At the PBEsol level, W2MoGe2Si4 in #42 (shear strain of +1.5% between the [001] and [100] directions) shows an electronic DOS in a window of about ±0.2 eV centered on the Fermi energy of 0.119 states/eV per atom, an energy difference ΔE with respect to the unstrained lattice of 1.363 meV/atom and a shear component of the stress tensor of 2.087 GPa.

According to r²SCAN+rVV10, a 2D slab of SnZnS2 (bilayer, 0° twist, S at the hollow site) has an electronic DOS in a window of about ±0.2 eV centered on the Fermi energy of 0.225 states/eV per atom and an interlayer binding energy of the bilayer of 0.336 J m⁻².

According to PBEsol, Fe3Ir in #59 (remark: doubtful) has an electronic DOS in a window of about ±0.2 eV centered on the Fermi energy of 1.261 states/eV per atom, a Hill shear modulus of 173.0 GPa, a Young's modulus (Voigt–Reuss–Hill average) of 417.2 GPa, a largest local magnetic moment (spin contribution) of 1.032 μB, a Poisson's ratio (Voigt–Reuss–Hill average) of 0.205 and a polycrystalline P-wave velocity of 5.867 km/s.

At the rev-vdW-DF2 level, a film with its surfaces parallel to the (110) planes of Ta4WMo (with a thickness of about 9 Å) shows an electronic DOS in a window of about ±0.2 eV centered on the Fermi energy of 0.882 states/eV per atom.

According to vdW-DF3-opt1, a (10-10) film of Ni6Zn2Ge (about 12 Å thick (on the ordered crystal's own axes)) has an electronic DOS in a window of about ±0.2 eV centered on the Fermi energy of 0.831 states/eV per atom.

At the rMS-RPBEl level, Zr4PtAg in #123 shows an electronic DOS in a window of about ±0.2 eV centered on the Fermi energy of 0.545 states/eV per atom.

At the r²SCAN-L level, WNb2S3Se3 in P3m1 shows an electronic DOS in a window of about ±0.2 eV centered on the Fermi energy of 0.564 states/eV per atom.

At the MS0 level, Sc2HfIn in P4/mmm shows an electronic DOS in a window of about ±0.2 eV centered on the Fermi energy of 0.867 states/eV per atom and an average electron speed at the Fermi level of 3.476 10⁵ m/s.